Computed values

cubic strontium manganite was studied in LDA (VWN) (remark: not the ground state), where its total spin moment equals 2.98 μB/formula unit.
Within DFT (PBEsol), Co<sub>5</sub>Rh<sub>3</sub> [P2/m, No. 10] (remark: another spin order may be lower) is found to have a magnetic moment per formula unit of 9.56 μB.
Within LAK, MnAcTeO<sub>6</sub> [P-31c, No. 163] (remark: another spin order may be lower) is found to have a magnetic moment per formula unit of 4.00 μB.
K2MoBr6 [P4/mnc] was studied in r²SCAN+rVV10, where its net moment per formula unit equals 0.00 μB.